[r2SCAN+rVV10] Mn4SnTe8 [R-3m, no. 166]: Mn 3d projected DOS at the Fermi level (states/eV per Mn atom) = 0.20, Sn 5s projected DOS at the Fermi level (states/eV per Sn atom) = 0.11, Sn 5p projected DOS at the Fermi level (states/eV per Sn atom) = 0.14, Te 5s projected DOS at the Fermi level (states/eV per Te atom) = 0.011, Te 5p projected DOS at the Fermi level (states/eV per Te atom) = 0.49
[r2SCAN meta-GGA] Rh2CrSn [P4/mmm, no. 123]: Rh 4d projected DOS at the Fermi level (states/eV per Rh atom) = 0.60, Cr 3d projected DOS at the Fermi level (states/eV per Cr atom) = 0.59, Sn 5s projected DOS at the Fermi level (states/eV per Sn atom) = 0.12, Sn 5p projected DOS at the Fermi level (states/eV per Sn atom) = 0.075
[r2SCAN meta-GGA] Ti6CO3N2 [C2/m, no. 12]: Ti 3d projected DOS at the Fermi level (states/eV per Ti atom) = 0.77, C 2p projected DOS at the Fermi level (states/eV per C atom) = 0.041, O 2p projected DOS at the Fermi level (states/eV per O atom) = 0.083, N 2p projected DOS at the Fermi level (states/eV per N atom) = 0.045
[r2SCAN meta-GGA] diniobium carbide [Pbcn, no. 60]: Nb 4d projected DOS at the Fermi level (states/eV per Nb atom) = 0.50, C 2p projected DOS at the Fermi level (states/eV per C atom) = 0.063
[r2SCAN+rVV10] BaTe5 [Cmmm, no. 65]: Ba 5d projected DOS at the Fermi level (states/eV per Ba atom) = 0.15, Te 5s projected DOS at the Fermi level (states/eV per Te atom) = 0.027, Te 5p projected DOS at the Fermi level (states/eV per Te atom) = 0.49
[r2SCAN meta-GGA] Sr2Mg3AlSn4 [P-4m2]: Sr 4d projected DOS at the Fermi level (states/eV per Sr atom) = 0.14, Al 3p projected DOS at the Fermi level (states/eV per Al atom) = 0.21, Sn 5s projected DOS at the Fermi level (states/eV per Sn atom) = 0.050, Sn 5p projected DOS at the Fermi level (states/eV per Sn atom) = 0.21
[r2SCAN meta-GGA] LaRuIrSi2 [I-4m2]: La 5d projected DOS at the Fermi level (states/eV per La atom) = 0.72, La 4f projected DOS at the Fermi level (states/eV per La atom) = 0.077, Ru 4d projected DOS at the Fermi level (states/eV per Ru atom) = 0.44, Ir 5d projected DOS at the Fermi level (states/eV per Ir atom) = 0.26, Si 3p projected DOS at the Fermi level (states/eV per Si atom) = 0.22
[r2SCAN meta-GGA] Cr2Rh3Ir3 [Pm, no. 6]: Cr 3d projected DOS at the Fermi level (states/eV per Cr atom) = 1.06, Rh 4d projected DOS at the Fermi level (states/eV per Rh atom) = 0.79, Ir 5d projected DOS at the Fermi level (states/eV per Ir atom) = 0.75